Calculated properties

Ag8Te3Se (space group P1) | HSE06 + spin-orbit coupling | undoped Seebeck coefficient with scattering by density of states (300 K): -941 μV/K | undoped Seebeck coefficient with scattering by density of states (600 K): -482 μV/K | undoped Seebeck coefficient with scattering by density of states (900 K): -325 μV/K
Ca3Te2S (space group P-3m1) | HSE06 + spin-orbit coupling | undoped Seebeck coefficient with scattering by density of states (900 K): 250 μV/K